DFT results

Compound; Space group; Method; Remark; Result
Fe₃Ni₃Pt₂; No. 47; DFT-r2SCAN; -; "distance to the convex hull 2 meV per atom; atomization energy per atom 5.16 eV/atom; D(EF) 0.54 per eV per atom; bare Sommerfeld coefficient 10.16 mJ/(mol K²); calculated density 12.25 g/cm3; formation energy with SOC -0.239 eV/atom"
YNiGa₂; No. 63; DFT-r2SCAN; -; "distance to the convex hull 14 meV per atom; atomization energy per atom 4.31 eV/atom; D(EF) 0.35 per eV per atom; bare Sommerfeld coefficient 3.32 mJ/(mol K²); calculated density 6.95 g/cm3"
amorphous Hf74Sc26 oxide; -; r²SCAN+rVV10; a learned potential made the glass; "phonon entropy Sph (T = 300 K) 2.39 k_B per atom; ZPE 67.6 meV per atom"
ZrPd₁₅Bi₄; No. 123; DFT-r2SCAN; -; "distance to the convex hull 28 meV per atom; atomization energy per atom 4.15 eV/atom; D(EF) 0.77 per eV per atom; bare Sommerfeld coefficient 36.2 mJ/(mol K²); calculated density 12.31 g/cm3; formation energy with SOC -0.298 eV/atom"